Computed values

Formula; Space group; Theory; Result
O6TiZr2; Pbcn; PET-MAD, harmonic, on a structure that the potential relaxed and DFT didn't; "ratio of the lowest phonon gap's upper edge to its lower (1 if there is no gap) by a learned potential 1; zero-point energy by a learned potential 69.8 meV per atom; vibrational entropy at 298 K by a learned potential 161.1 J/(mol K)"
Ca2Ga3Ir2Sn; Cm; r2SCAN meta-GGA; "energy above hull 28 meV/atom; cohesive energy 4.43 eV/atom; states at Fermi level 0.45 per eV per atom; unenhanced Sommerfeld coefficient 8.56 mJ/(mol K²); density 8.21 g/cm³; formation energy with spin-orbit coupling -0.643 eV/atom"
Mg4NiRh; P4/mmm; r2SCAN meta-GGA; "energy above hull 28 meV/atom; cohesive energy 3.07 eV/atom; states at Fermi level 0.35 per eV per atom; unenhanced Sommerfeld coefficient 4.98 mJ/(mol K²); density 4.28 g/cm³"
HfTiV3Mo2; C2/m; PBEsol+DMFT; electronic heat capacity coefficient γ 29.708 mJ/(mol K²)